| Formula | Symmetry | Theory | Remark | Result |
|---|---|---|---|---|
| Nb2Ni4Al3Ge3 | I4/mmm | MS-B86bl | - | cell volume V 323.2 Å³; number of atoms in the cell 24 |
| ordered InP0.4Sb0.6 | I-4m2, no. 119 | DFT (PBE) | - | cell volume V (20 atoms) 644.2 Å³ |
| Ba2HfZrO6 | P4/mmm | r2SCAN meta-GGA | - | cell volume V 147.2 Å³; number of formula units Z 1 |
| ZrCoGe | Pnma, no. 62 | r2SCAN meta-GGA | - | cell volume V (Z = 4) 184.1 Å³ |
| Nb2CrFe3 | R-3m, no. 166 | DFT (PBEsol) | - | cell volume V (hexagonal axes) 225.8 Å³; number of formula units Z 3 |
| LaAg2Sn2 | I4/mmm, no. 139 | r2SCAN meta-GGA | - | cell volume V 246.6 Å³; number of atoms in the cell 10 |
| PbCdSSe | R3m, no. 160 | r2SCAN meta-GGA | - | cell volume V (hexagonal axes, Z = 3) 295.9 Å³ |
| Ca3ZnSi2 | Pnma | r2SCAN meta-GGA | - | cell volume V (Z = 4) 598.1 Å³ |
| tantalum nitride (TaN) | P6_3/mmc, no. 194 | vdW-DF | - | cell volume V 44.37 Å³; number of formula units Z 2; volume per atom 11.09 Å³ |
| ordered SnSe0.75Te0.25 | Cmmm, no. 65 | HSE06 hybrid DFT | - | cell volume V 454.0 Å³; number of atoms in the cell 16 |
| YAu2In2 | I4/mmm | DFT (PBEsol) | - | cell volume V (10 atoms) 221.9 Å³ |
| Pt2CuAl5 | Cmmm | DFT (PBEsol) | - | cell volume V 233.3 Å³; number of atoms in the cell 16 |
| Ba3Ga2O6 | I4/mmm, no. 139 | HSE06 hybrid DFT | - | cell volume V (Z = 2) 338.1 Å³ |
| Mn2FeGa | P4/mmm, no. 123 | rMS-RPBEl | doubtful | cell volume V 49.58 Å³; number of atoms in the cell 4 |
| LaGeBr | P4/nmm, no. 129 | r2SCAN+rVV10 | - | cell volume V (Z = 2) 157.6 Å³; volume per atom 26.26 Å³ |
| Co2FeCu7 | Pm | r2SCAN meta-GGA | - | cell volume V (10 atoms) 114.1 Å³ |